silicon phosphide (SiP), 2D sheet, two layers, turned 180°, P over a hollow by PET-OMat-S+D3(BJ) (machine-learned potential) -> bilayer E$_{bind}$ per unit area 0.395 J/m^2